DFT results

1. Ca2TaN3 (Cmce): r²SCAN (remark: has imaginary modes) frequency of the most unstable phonon mode -107 cm^-1, maximum phonon frequency 986 cm^-1
2. Ba2AgCuS2F2 (P-4m2): r²SCAN (remark: has imaginary modes) frequency of the most unstable phonon mode -60 cm^-1, maximum phonon frequency 361 cm^-1, highest Γ-point LO phonon wavenumber 361 cm^-1
3. Sr2Pb2GdCu3O8 (P4/mmm): r²SCAN (remark: has imaginary modes) frequency of the most unstable phonon mode -159 cm^-1, maximum phonon frequency 661 cm^-1, highest Γ-point LO phonon wavenumber 653 cm^-1
4. ZrTe3O8 (Ia-3): r²SCAN (remark: has imaginary modes) frequency of the most unstable phonon mode -79 cm^-1, maximum phonon frequency 875 cm^-1
5. BiCr(PO4)2 (P-3m1): r2SCAN+U (remark: has imaginary modes) frequency of the most unstable phonon mode -98 cm^-1, maximum phonon frequency 1195 cm^-1, highest Γ-point LO phonon wavenumber 1152 cm^-1
6. Sr3LaTa3O12 (R3m): r²SCAN (remark: has imaginary modes) frequency of the most unstable phonon mode -168 cm^-1, maximum phonon frequency 895 cm^-1
7. Cs3YF6 (I4/mmm): r²SCAN (remark: has imaginary modes) frequency of the most unstable phonon mode -113 cm^-1, maximum phonon frequency 485 cm^-1
8. CsCl-type LaZn (Pm-3m): r²SCAN (remark: has imaginary modes) frequency of the most unstable phonon mode -15 cm^-1, maximum phonon frequency 124 cm^-1
9. FeGeOSe (Pca21): r2SCAN+rVV10 (remark: has imaginary modes) frequency of the most unstable phonon mode -20 cm^-1
10. hexagonal TmH3 (P-3c1): r²SCAN (remark: has imaginary modes) frequency of the most unstable phonon mode -279 cm^-1